DFT results

Crystal  Space group  Method  E_rel (α-NaFeO2 type) [meV/atom]
chalcopyrite CuInSe2  I-42d  r2SCAN+rVV10  139